Within PET-OMat-S (machine-learned potential), stannite ZnCu₂GeSe₄ is found to have a unit cell volume (Z = 2) of 360.7 Å³.
Within rSCAN, rocksalt SnSe (Fm3̄m) is found to have a cell volume of 217.2 Å³, a number of atoms in the cell of 8 and a volume per atom of 27.15 Å³.
Within r²SCAN, Eu₂H₃Br (P3̄m1) is found to have a conventional cell volume of 100.1 Å³, a number of atoms in the cell of 6 and a volume per atom of 16.69 Å³.
Tl₂CsF₃ (P2₁/m) was studied in r2SCAN+rVV10, where its cell volume (Z = 2) equals 283.3 Å³ and its volume per atom equals 23.61 Å³.
Within r²SCAN, KBe2AlO4 (P-3m1) is found to have a unit-cell volume of 71.76 Å³ and a number of atoms in the cell of 8.
VTaNb₃N₅ (Cm) was studied in MACE-MPA-0 (machine-learned potential), where its cell volume V equals 211.5 Å³, its number of formula units Z equals 2 and its volume per atom equals 10.57 Å³.
SnSr₂P₂ (Immm) was studied in r²SCAN, where its volume of the conventional unit cell equals 257.6 Å³ and its number of atoms in the cell equals 10.
ThCr2Si2-type Co₂LaSi₂ was studied in r²SCAN, where its conventional cell volume (Z = 2) equals 162.1 Å³.
SnCu₃ (P6₃/mmc) was studied in r²SCAN, where its cell volume (Z = 2) equals 112.7 Å³.
Within SevenNet-l3i5 (machine-learned potential), SnGaKSeS₃ (P1) is found to have a unit cell volume (7 atoms) of 213.2 Å³.
AlPt₄Mn₃ (P4/mmm) was studied in r²SCAN, where its cell volume equals 116.9 Å³ and its number of atoms in the cell equals 8.
NiPTe (P3m1) was studied in r2SCAN+rVV10, where its volume of the conventional unit cell equals 54.45 Å³ and its number of formula units Z equals 1.